Simulation summary

[r2SCAN+SOC] tetragonal Ba₄AuGa (P4/mmm, #123): volume of the conventional unit cell = 260.2 Å³, number of atoms in the cell = 6, volume per atom = 43.36 Å³